VMnFeGa (F-43m) was studied in r2SCAN, where its density equals 7.22 g/cm³. Ge on Al's site in amorphous AlN (mean over sites) was studied in HSE06 (remark: this method failed its lab check in oxides; a learned potential made the glass), where its effective correlation energy U (charge 0) equals -0.42 eV.